Computed values

Formula, Space group, Functional, Remark, Result
HfW2O8, #12, optB86b-vdW, -, net moment 0.00 μB/formula unit
CaGeN, #12, r²SCAN, -, total spin moment per formula unit 0.00 μB
AgSbS, #62, r²SCAN+rVV10, -, net moment per formula unit 0.00 μB
Ni3O2F4, #31, GGA-PBE, not the ground state, total spin moment 4.0 μB per formula unit
PbMoF6, I4/m, HSE06, another spin order may be lower, total spin moment 2.0 μB/formula unit
Cu2Mn3SbO8, R-3m, r²SCAN, another spin order may be lower, total spin moment per formula unit 12.00 μB
Cu2MoBr6, #12, r²SCAN+U+rVV10, -, total spin moment 1.00 μB per formula unit
Ag12Zn11AuIn12Se36, #8, r²SCAN+rVV10, -, magnetic moment 0.00 μB per formula unit
Ni2ZrTiO6, #146, LDA, another spin order may be lower, total magnetic moment 4.0 μB/formula unit
MnCrF7, C2, r²SCAN+U+rVV10, -, net moment 0.00 μB per formula unit
Zr2Ir2CoNiAl2, #115, GGA-PBEsol, other calculations of this phase find no net moment, net magnetic moment 1.14 μB per formula unit
MnPd4Zn3, #47, r²SCAN, -, net moment per formula unit 4.71 μB
CrVO4-type VPO4, #63, GGA-PBE, not the ground state, magnetic moment per formula unit 2.00 μB
KMnO2, #63, r²SCAN+U, -, total magnetic moment 0.00 μB per formula unit
MgFeO2(OH)2, P1, r²SCAN+rVV10, -, net magnetic moment 0.00 μB/formula unit
FeCd6, Cmcm, LAK, another spin order may be lower, net moment per formula unit 2.47 μB